First-principles data

Task: estimate the r2SCAN+rVV10 and r2SCAN result for ZnSr2As2 (space group Ibam).
Answer: electron Frohlich coupling 1.13, electron polaron binding 28 meV, electron polaron mass 0.74 m_e, hole Frohlich coupling 1.03, hole polaron binding 25 meV and mean longitudinal polar phonon 24 meV

Task: estimate the r2SCAN shifted to the HSE06 gap result for TcRbF5 (space group C2/c).
Answer: onset of direct absorption at 1 per μm 4.43 eV, calculated onset above band gap 1.01 eV, onset of direct absorption at 10 per μm 4.48 eV, direct absorption at 589 nm 0.00 per μm and efficiency of an ideal solar cell 0.5 μm thick by direct absorption 0.1 %

Task: estimate the MS2 result for SnPbSb2O4ICl (space group Amm2) (1 + 1 superlattice).
Answer: hole mass (harmonic mean over directions) 1.062 m_e

Q: What does r2SCAN give for Al2ZnY8 (space group C2/m)?
A: The shear modulus is 24.2 GPa, the Young's modulus is 62.1 GPa, the Poisson ratio is 0.28, the density is 4.48 g/cm³, the hydrostatic bulk modulus is 46.2 GPa and the universal anisotropy index is 1.2.

Task: estimate the r2SCAN+rVV10 result for C6H16MgO8 (space group P21/c).
Answer: energy above hull 50 meV/atom, cohesive energy 4.39 eV/atom and density 1.54 g/cm³

Task: estimate the r2SCAN result for Na2LiInP2 (space group Ibam).
Answer: distance to the next valence band 0.07 eV

Task: estimate the PBEsol result for a (110)-oriented surface of Ni4Cr (space group I4/m) (11.7 Å film).
Answer: density of states within about 0.2 eV of the Fermi level 1.470 states/eV per atom

Task: estimate the r2SCAN shifted to the HSE06 gap result for K4Ti2PO4F9 (space group P21/c).
Answer: refractive index at 589 nm (along a) 1.55, refractive index at 589 nm (along b) 1.58 and refractive index at 589 nm (perpendicular to the ab plane) 1.58

Q: What does HSE06+SOC give for the Ga0.625Al0.375P–Al0.8125Ga0.1875As0.1875P0.8125 heterointerface, (110) orientation, at the in-plane lattice constant of GaP?
A: The electron barrier from the first layer into the second is -0.268 eV, the hole barrier from the first layer into the second is 0.072 eV, the calculated first layer's gap is 2.210 eV and the calculated second layer's gap is 2.014 eV.

Task: estimate the HSE06 result for the (001) surface of SiTe2 (space group I-42d) (ending in Si over 2 Te, from the bulk band edges).
Answer: surface electron affinity 4.33 eV

Q: What does r2SCAN give for TaO2 (space group I41/a) (at 300 K)?
A: The frequency below which heat is carried (50%) is 65 cm-1 and the frequency below which heat is carried (90%) is 212 cm-1.

Task: estimate the the study of a defect (r2SCAN, against HSE06's band edges) result for N on O's site in CaGeO3 wollastonite (space group P-1).
Answer: defect's formation energy in mid-gap, under the growth that favours it 2.90 eV

Q: What does r2SCAN give for ZnGa2Se2S2 (space group C2) (remark: signs depend on the cell's orientation)?
A: The Pockels coefficient (r52) is -0.17 pm/V and the Pockels coefficient (r22) is -0.12 pm/V.

Q: What does r2SCAN give for a (110)-oriented surface of orthorhombic SnPd (8.3 Å film)?
A: The density of states within about 0.2 eV of the Fermi level is 0.442 states/eV per atom.

Task: estimate the SG4 result for SnK2STe2 (space group P3m1).
Answer: formation energy -0.53 eV/atom

Q: What does HSEsol give for Nb3Br8 (space group R-3m)?
A: The lattice constant a is 7.017 Å and the lattice constant c is 40.604 Å.
In experiments on Nb3Br8 (R-3m), a = 7.08, c = 38.975 Å (β).

Task: estimate the r2SCAN+D3(BJ) result for a neutral Al antisite on the Ga site (site 4 of 7) in AlGa7Se7S (space group P3m1) (48-atom cell).
Answer: mean outward shift of the defect site's first shell of neighbours -0.001 Å and largest shift of a host atom 0.061 Å

Q: What does r2SCAN+rVV10 give for MoW2Te2Se4 (space group P3m1)?
A: The distance to the next valence band is 0.65 eV.

Q: What does HSE06 with r2SCAN's spin-orbit shift give for 1L-In2Se3-oct/1L-TiNBr?
A: The calculated lower sheet's gap is 1.597 eV and the calculated upper sheet's gap is 1.504 eV.

Task: estimate the r2SCAN+U result for ScCuNaCl6 (space group C2).
Answer: energy above hull 23 meV/atom and density 2.65 g/cm³

Task: estimate the r2SCAN+rVV10 with HSE06 band edges result for the YVO4(100) (zircon structure)/Bi(0001) interface.
Answer: electron barrier 0.33 eV

Task: estimate the HSE06 result for NbMgLaSrO6 (space group I-4).
Answer: calculated band gap 5.16 eV

Task: estimate the r2SCAN with HSE06 band edges result for a La atom occupying a Ba lattice site in Sr4Ba3O7 (space group Immm) (site 2a at 0 0 0) (remark: further charges may be stable).
Answer: transition level above valence band (+1/0) 3.85 eV and transition level below conduction band (+1/0) 0.00 eV

Task: estimate the r2SCAN+rVV10 result for ScCs2Br5 (space group I4mm).
Answer: mean electron effective mass 5.20 m_e

Q: What does r2SCAN give for ZrTi5Nb2 (space group Fmm2)?
A: The states at the Fermi level is 0.96 per eV per atom.

Q: What does r2SCAN+SOC give for CsNa2Cd2Cl7 (space group I4/mmm)?
A: The r2SCAN gap with the coupling is 3.14 eV.

Task: estimate the r2SCAN+rVV10 result for a-Si0.44Ca0.4Al0.16O1.52 (remark: a learned potential made the glass).
Answer: density 2.76 g/cm³

Task: estimate the r2SCAN result for AlAuTi2 (space group P4/mmm).
Answer: interband ε2 (0.5 eV) 33, interband ε2 (0.75 eV) 41, interband ε2 (1 eV) 28, interband ε2 (1.25 eV) 22, interband ε2 (1.5 eV) 19 and interband ε2 (2 eV) 14

Q: What does r2SCAN+rVV10 give for Ga2ZnTe2Se2 (space group C2)?
A: The density is 5.43 g/cm³, the energy above competing phases is 20 meV/atom and the cohesive energy is 3.18 eV/atom.

Task: estimate the HSEsol result for Ti2IrSi2 (space group Immm).
Answer: volume 14.3 Å³/atom

Q: What does r2SCAN+rVV10 with HSE06 band edges give for an Ag-site vacancy in CdAg2GeTeSe3 (space group Cm) (in the growth that favours it most)?
A: The formation energy with Fermi level at valence band top (charge 0) is 0.45 eV and the formation energy with Fermi level at valence band top (charge -1) is 0.49 eV.

Task: estimate the r2SCAN result for a (110)-oriented surface of GaCuRh2 (space group Fm-3m) (top layer GaCuRh2, then GaCuRh2).
Answer: tensile surface stress averaged over directions 2.8 N/m